First-principles data

PBE run on Tb2CH2 in P-3m1 finished: compression modulus = 94 GPa
PBEsol run on LaLiSi in P6_3/mmc finished: compression modulus = 58 GPa
MACE-MPA-0 (machine-learned potential) run on GeIrRuV in P4mm finished: compression modulus = 232 GPa
PET-MAD-S 1.6 (machine-learned potential) run on Al3AsGa2P4 in Cm finished: compression modulus = 76 GPa